First-principles data

With linear response in PBEsol, we obtain for Li3Au [Fm-3m] a λ of 0.68.

Calculations on rhombohedral LiTi$_{3}$P$_{4}$ [R$\bar{3}$m] with linear response in PBEsol yield a λ of 0.51.

With linear response in PBEsol, we obtain for C14 MgIr$_{2}$ a λ of 0.57.

Calculations on La2Au [Cmc21] with linear response in PBEsol yield a λ of 0.64.

With linear response in PBEsol, we obtain for Nb2Si [I4/mcm] a λ of 0.37.

Calculations on orthorhombic MoPt [Pmma] with linear response in PBEsol yield a λ of 0.51.

With linear response in PBEsol, we obtain for AlB2-type ScB$_{2}$ a λ of 0.30.

With linear response in r²SCAN, we obtain for tetragonal CuGaAl [P4mm] a λ of 0.30.

Calculations on hexagonal SrRh$_{3}$Ga$_{2}$ [P6/mmm] with linear response in PBEsol yield a λ of 0.67.

Calculations on RhCuZn2 [I4/mmm] with linear response in PBEsol yield a λ of 0.20.

Calculations on cubic LiCuBe$_{2}$ [Fm$\bar{3}$m] with linear response in PBEsol yield a λ of 0.46.

Calculations on orthorhombic Li$_{3}$Pd$_{2}$H$_{5}$ [Immm] with linear response in r²SCAN yield a λ of 0.67.

With linear response in r²SCAN, we obtain for tetragonal LiCa$_{2}$Si$_{2}$ [P4/mbm] a λ of 0.21.

Calculations on Y2PI2 [R-3m] with linear response in PBEsol yield a λ of 0.20.

Calculations on tetragonal BaCu$_{2}$P$_{2}$ [I4/mmm] with linear response in PBEsol yield a λ of 0.50.

With linear response in PBEsol, we obtain for tetragonal Nb$_{3}$Bi$_{2}$ [I4/mmm] a λ of 0.55.

Calculations on orthorhombic YbCu$_{2}$ [Imma] with linear response in PBEsol yield a λ of 0.11.

Calculations on tetragonal YAgSb$_{2}$ [P4/nmm] with linear response in PBEsol yield a λ of 0.35.

With linear response in PBEsol, we obtain for cubic LaAg$_{5}$ [F$\bar{4}$3m] a λ of 0.26.

With linear response in r²SCAN, we obtain for cubic Ca$_{4}$Rh$_{3}$H$_{12}$ [Im$\bar{3}$m] a λ of 0.18.

With linear response in PBEsol, we obtain for hexagonal LaPd$_{5}$ [P6/mmm] a λ of 0.56.

Calculations on fluorite-type RhH$_{2}$ with linear response in PBEsol yield a λ of 0.32.

With linear response in PBEsol, we obtain for tetragonal Nb$_{2}$MoB$_{2}$ [P4/mbm] a λ of 0.23.

Calculations on tetragonal LiTiSiAs [P4/nmm] with linear response in PBEsol yield a λ of 0.23.